Simulation summary

Q: What does r²SCAN give for ScZrP (Pnma)?
A: The net moment per formula unit is 0.00 μB.

Q: What does r2SCANh give for calcium metaplumbate (Pnma, No. 62)?
A: The net moment per formula unit is 0.00 μB.

Q: What does r²SCAN give for TiNbAu (P21/m)?
A: The net moment per formula unit is 0.00 μB.

Q: What does r²SCAN give for AgTe (Pmmn, No. 59)?
A: The net moment per formula unit is 0.00 μB.

Task: estimate the r²SCAN result for BiIr3TiHf2Sb2 (I-4m2, No. 119).
Answer: net moment per formula unit 0.00 μB

Q: What does r²SCAN give for AlFe2Ge (P4/mmm, No. 123)?
A: The net moment per formula unit is 0.31 μB.

Q: What does r²SCAN give for CaLi4O3 (R-3m, No. 166)?
A: The net moment per formula unit is 0.00 μB.

Q: What does r2SCAN+rVV10 give for Pt2NaK3As4 (Pc, No. 7)?
A: The net moment per formula unit is 0.00 μB.

Q: What does r²SCAN give for Pt2YbBa2 (P-3m1, No. 164) (remark: the magnetic order is undecided)?
A: The net moment per formula unit is 0.23 μB.

Q: What does r²SCAN give for Sc2Be2CO3 (P2_1, No. 4)?
A: The net moment per formula unit is 0.00 μB.

Task: estimate the r²SCAN result for Na2HoMoO8As (Ibca, No. 73) (remark: 4f moments left out).
Answer: net moment per formula unit 0.00 μB

Task: estimate the r²SCAN result for CoCu3Rb4F12 (Amm2, No. 38) (remark: another spin order may be lower).
Answer: net moment per formula unit 1.90 μB